Calculations on tetradymite-type Sb₂SeTe₂ [R3̄m, rhombohedral] with PBE+D4 yield a cell volume V (hexagonal axes) of 452.5 Å³ and a number of formula units Z of 3.
Calculations on PtAuIn4 [R-3m] with DFT-PBEsol yield a cell volume V (hexagonal axes) of 402.0 Å³ and a number of formula units Z of 3.
With PET-MAD-S 1.6 (machine-learned potential), we obtain for monoclinic Ga₈N₂As₃PSb₂ [C2, monoclinic] a cell volume V of 644.4 Å³, a number of formula units Z of 2 and a volume per atom of 20.14 Å³.
With DFT-r2SCAN, we obtain for tetragonal AlGaZnO₄ [I4̄, tetragonal] a cell volume V of 173.3 Å³ and a number of atoms in the cell of 14.
Calculations on cubic HfBa₆O₈ [Fm3̄m, cubic] with r2SCAN+rVV10 yield a cell volume V of 1231 Å³ and a number of formula units Z of 4.
Calculations on cubic In₂Ir [Fm3̄m, cubic] with optB88-vdW yield a cell volume V (Z = 4) of 268.7 Å³.
With r2SCAN+rVV10, we obtain for Na3Sr3SbAs2 [P-62m] a cell volume V (9 atoms) of 253.0 Å³.
Calculations on triclinic Sn₂Na₂O₃ [P1, triclinic] with DFT-r2SCAN yield a cell volume V (7 atoms) of 124.2 Å³.
With DFT-r2SCAN, we obtain for orthorhombic InBaP [Pnma, orthorhombic] a cell volume V (12 atoms) of 364.1 Å³.
With DFT (LDA), we obtain for Hg3SeTe2 [I-4m2] a cell volume V (12 atoms) of 380.2 Å³.
With DFT-r2SCAN, we obtain for cubic IrYbNaH₆ [F4̄3m, cubic] a cell volume V (36 atoms) of 362.2 Å³.
Calculations on Ca2AgAl4Si3 [P-4m2] with DFT-r2SCAN yield a cell volume V of 196.9 Å³ and a number of formula units Z of 1.